- tetragonal Cs$_{2}$KNiF$_{6}$ [I4/mmm]: r2SCAN+U and HSE06 strongest infrared line 448 cm-1, strongest infrared line's intensity 706 km/mol, total infrared intensity 1642 km/mol, highest polar longitudinal frequency 642 cm-1
- triclinic In(IO$_{3}$)$_{2}$(OH)·H$_{2}$O [P-1]: r2SCAN+rVV10 and r2SCAN strongest infrared line 3074 cm-1, strongest infrared line's intensity 2474 km/mol, total infrared intensity 10525 km/mol, highest polar longitudinal frequency 3755 cm-1